Computed values

1. BaZrO3 (I4/mcm), interstitial O: r2SCAN with HSE06 band edges (remark: further charges may be stable) transition level above valence band (0/-2) 2.52 eV, transition level below conduction band (0/-2) 2.18 eV
2. Cu6S8Se4Sn3Zn3 (Cm), Al_Sn, Wyckoff position 2a (0.33, 0, 0.17): r2SCAN with HSE06 band edges transition level above valence band (0/-1) 0.05 eV, transition level below conduction band (0/-1) 0.88 eV
3. Si2ON2 (Cmc21), Fe on Si's site: HSE06 transition level above valence band (+1/0) 0.05 eV, transition level below conduction band (+1/0) 6.54 eV, transition level above valence band (0/-1) 1.05 eV, transition level below conduction band (0/-1) 5.54 eV, transition level above valence band (-1/-2) 4.63 eV, transition level below conduction band (-1/-2) 1.95 eV
4. Ag2MgSiSe3S (Cm), Se vacancy, site 2a at 0.66 0 0.25: r2SCAN with HSE06 band edges transition level above valence band (+2/0) 0.45 eV, transition level below conduction band (+2/0) 1.46 eV, transition level above valence band (0/-1) 1.44 eV, transition level below conduction band (0/-1) 0.47 eV
5. AsLaSeSr (R3m), O_As: r2SCAN+rVV10 with HSE06 band edges transition level above valence band (+1/0) 1.35 eV, transition level below conduction band (+1/0) 0.02 eV
6. ZnBr2 (I41/acd), interstitial Li: DD-RSH-CAM (remark: further charges may be stable) transition level above valence band (+1/0) 5.51 eV, transition level below conduction band (+1/0) 0.64 eV
7. Al5O12Y3 garnet, Mg_Y: r2SCAN with HSE06 band edges (remark: further charges may be stable) transition level above valence band (0/-1) 1.63 eV, transition level below conduction band (0/-1) 4.63 eV
8. O-Hf glass (33.3 at.% Hf, balance O), Cd_Hf, site-to-site average: HSE06 (remark: this method failed its lab check; a learned potential made the glass) transition level above valence band (0/-1) 1.93 eV, transition level below conduction band (0/-1) 3.68 eV, transition level above valence band (-1/-2) 1.26 eV, transition level below conduction band (-1/-2) 4.36 eV, transition level above valence band (0/-2) 1.59 eV, transition level below conduction band (0/-2) 4.02 eV
9. MgHfN2 (I41/amd), Ce on Mg's site: r2SCAN with HSE06 band edges transition level above valence band (+2/+1) 1.77 eV, transition level below conduction band (+2/+1) 0.01 eV, transition level above valence band (+1/0) 1.78 eV, transition level below conduction band (+1/0) 0.00 eV
10. Ca2Ge (Fm-3m), Ga on Ge's site: HSE06 transition level above valence band (+1/0) 0.50 eV, transition level below conduction band (+1/0) 0.53 eV, transition level above valence band (0/-1) 0.87 eV, transition level below conduction band (0/-1) 0.16 eV
11. β-O3Sb2, Sn_Sb: DD-RSH-CAM transition level above valence band (+1/0) 0.96 eV, transition level below conduction band (+1/0) 2.89 eV, transition level above valence band (0/-1) 1.25 eV, transition level below conduction band (0/-1) 2.60 eV
12. 3R-CuO2Rh, C_O: DD-RSH-CAM (remark: further charges may be stable) transition level above valence band (0/-1) 1.08 eV, transition level below conduction band (0/-1) 1.51 eV, transition level above valence band (-1/-2) 1.93 eV, transition level below conduction band (-1/-2) 0.66 eV
13. InTe (R-3m), I on Te's site: HSE06 (remark: further charges may be stable) transition level above valence band (+1/-1) 0.92 eV, transition level below conduction band (+1/-1) 0.04 eV
14. NaO8PrSe2 (P-1), Cl_O, 2i Wyckoff site with reduced coordinates (0.27, 0.8, 0.98): r2SCAN with HSE06 band edges (remark: further charges may be stable; 4f levels left out) transition level above valence band (0/-1) 2.96 eV, transition level below conduction band (0/-1) 2.82 eV
15. Ca2N2Zn (I4/mmm), Ca_Zn: DD-RSH-CAM transition level above valence band (+1/0) 0.48 eV, transition level below conduction band (+1/0) 1.62 eV, transition level above valence band (0/-1) 1.96 eV, transition level below conduction band (0/-1) 0.14 eV
16. Ge2In6O9Pt (Fm-3m), O_i: r2SCAN with HSE06 band edges transition level above valence band (0/-1) 1.59 eV, transition level below conduction band (0/-1) 0.96 eV
17. ordered Ga0.5Al0.5F3 (R-3), Ga_i: r2SCAN with HSE06 band edges (remark: further charges may be stable) transition level above valence band (+3/+1) 4.98 eV, transition level below conduction band (+3/+1) 3.95 eV
18. monoclinic As2Se3 (P21/c), Ni_i: r2SCAN+rVV10 with HSE06 band edges (remark: further charges may be stable) transition level above valence band (+2/+1) 0.49 eV, transition level below conduction band (+2/+1) 1.51 eV, transition level above valence band (+1/0) 0.73 eV, transition level below conduction band (+1/0) 1.27 eV
19. AgInS2 (Pna21), Ag_i: HSE06 transition level above valence band (+1/0) 1.58 eV, transition level below conduction band (+1/0) 0.02 eV
20. Sr2GaAlSe5 (Cmc21), Ga on Al's site: HSE06 transition level above valence band (+1/0) 0.08 eV, transition level below conduction band (+1/0) 2.19 eV, transition level above valence band (0/-1) 2.01 eV, transition level below conduction band (0/-1) 0.26 eV
21. orthorhombic Ba2O4Si (Pnma), Ni_Si: HSE06 transition level above valence band (+1/0) 0.74 eV, transition level below conduction band (+1/0) 5.68 eV, transition level above valence band (0/-1) 1.63 eV, transition level below conduction band (0/-1) 4.79 eV, transition level above valence band (-1/-2) 3.59 eV, transition level below conduction band (-1/-2) 2.83 eV
22. m-O2Zr, Ag_Zr: HSE06 transition level above valence band (-2/-3) 2.83 eV, transition level below conduction band (-2/-3) 2.43 eV
23. BaBi2B4O10 (P21/c), Bi on Ba's site: r2SCAN with HSE06 band edges (remark: further charges may be stable) transition level above valence band (+1/0) 2.83 eV, transition level below conduction band (+1/0) 1.86 eV
24. O-La-Si glass (18.2 at.% La and 18.2 at.% Si, balance O), Li_i, site-to-site average: HSE06 (remark: this method failed its lab check; a learned potential made the glass; the carrier often lies away from the defect) transition level above valence band (+1/0) 5.00 eV, transition level below conduction band (+1/0) 0.84 eV